Simulation summary

pyroxene-type iron metagermanate by r2SCAN+U and HSE06 => highest polar LO phonon frequency 863 1/cm
Rb$_{3}$VTe$_{2}$Se$_{2}$ (Fmm2, no. 42) by r2SCAN+rVV10 => electric field gradient V$_{zz}$ at V -1.34 ×10²¹ V/m², asymmetry parameter of the electric field gradient at V 0.21, size of the V NMR quadrupolar coupling C$_{Q}$ 1.68 MHz, highest pure quadrupole resonance frequency of vanadium 0.359 MHz, electric field gradient V$_{zz}$ at Te 13.1 ×10²¹ V/m², asymmetry parameter of the electric field gradient at Te 0.73
TmV6Sn6 (P6/mmm) by r2SCAN meta-GGA => electric field gradient V$_{zz}$ at V -6.05 ×10²¹ V/m², asymmetry parameter of the electric field gradient at V 0.94, size of the V NMR quadrupolar coupling C$_{Q}$ 7.60 MHz, highest pure quadrupole resonance frequency of vanadium 1.47 MHz
Hf8Pd3Zn (P4/mmm) by r2SCAN meta-GGA => Hf 5d PDOS at E$_{F}$ (states/eV/Hf atom) 0.56, Pd 4d PDOS at E$_{F}$ (states/eV/Pd atom) 0.22, Zn 3d PDOS at E$_{F}$ (states/eV/Zn atom) 0.010
SrMg$_{2}$ZnF$_{8}$ (Cmmm, no. 65) by r2SCAN meta-GGA => Pugh ratio (K/G) 2.66, longitudinal wave speed c$_{L}$ 5.96 km/s, transverse sound velocity 2.99 km/s, mean sound velocity v$_{m}$ 3.35 km/s, θ$_{D}$ 425 K, κ$_{min}$ 1.2 W/mK
Ga2SeS4 (C2/m) by r2SCAN+D3(BJ) => atomic volume 22.1 Å^3/atom
KNaIn2Br6 (R3) by r2SCAN + SOC => valence-band spin splitting 5 meV, k-linear spin-splitting coefficient of the valence band 0.07 eV Å, conduction-band spin splitting 0.00 meV
Bi2FeGaO6 (P1), temperature: 300, mass of: Bi, mass: 70.0 by Boltzmann equation in r2SCAN+U, with Bi's mass set to 70 (remark: without scattering by spins) => κ$_{ph}$ along b (300 K, Peierls–Boltzmann equation, r²SCAN+U, mass substitution on one element) 2.31 W/mK, lattice thermal conductivity along the c axis at 300 K (BTE, r2SCAN+U, one element's mass altered) 2.25 W/mK
Mg3Ag4Al4 (Immm) by r2SCAN meta-GGA => unscreened plasma energy of the conduction electrons 5.73 eV, lowest unscreened intraband plasma energy over electric-field directions 5.25 eV, lowest plasmon energy 11.39 eV, LSPR quality factor −ε′/ε″ (λ = 633 nm) 0.99, solar energy absorption of an opaque layer 25 %, daylight transmission at 10 nm thickness 21 %
CoNiSi (Pnma, no. 62) by r2SCAN meta-GGA => bulk modulus B 210 GPa
K$_{2}$Cu$_{3}$CoF$_{12}$ (P$\bar{1}$, no. 2) by r2SCAN+U => electric field gradient V$_{zz}$ at K -2.18 ×10²¹ V/m², asymmetry parameter of the electric field gradient at K 0.91, size of the K NMR quadrupolar coupling C$_{Q}$ 3.18 MHz, highest pure quadrupole resonance frequency of potassium 1.80 MHz, electric field gradient V$_{zz}$ at Co 10.7 ×10²¹ V/m², asymmetry parameter of the electric field gradient at Co 0.26
Fr3KBr3Cl (Amm2) by PET-MAD-S 1.6+D3(BJ) (machine-learned potential) (remark: doubtful: it relaxed to a cell whose proportions differ from the given one's by over 8%) => bulk modulus B 12 GPa
MgPt$_{5}$As (P4/mmm, no. 123) by MACE-MPA-0 (machine-learned potential) => lowest ω$_{opt}$(Γ) (< 0 if imaginary) 66.64 1/cm
Nb$_{3}$In (P4/mmm, no. 123) by r2SCAN meta-GGA => plasma energy ħω_p 3.88 eV, RMS Fermi velocity 4.32 ×10⁵ m/s, electrical resistivity times electron MFP 15.5 ×10⁻¹⁶ Ω m², smallest principal plasma frequency 3.44 eV, Drude plasma energy (maximum over directions) 4.63 eV, figure of merit ρλ along the optimal transport axis 10.5 ×10⁻¹⁶ Ω m²
K$_{5}$Eu$_{2}$Si$_{4}$O$_{13}$F (P2$_{1}$/m, no. 11) by r2SCAN meta-GGA => ⟨q$_{Bader}$⟩(K) 0.86 e, ⟨q$_{Bader}$⟩(Eu) 2.17 e, ⟨q$_{Bader}$⟩(Si) 3.31 e, ⟨q$_{Bader}$⟩(O) -1.62 e, ⟨q$_{Bader}$⟩(F) -0.85 e
La$_{2}$PdAl$_{2}$ (C2/m, no. 12) by r2SCAN meta-GGA => d$_{NN}$(Pd–Al) 2.57 Å, d$_{NN}$(La–Pd) 3.17 Å, d$_{NN}$(La–Al) 3.18 Å